PtTe2 (CdI2 type, P-3m1, 3 atoms per cell, 1143 K) | measured | volume of the conventional unit cell 76 Å³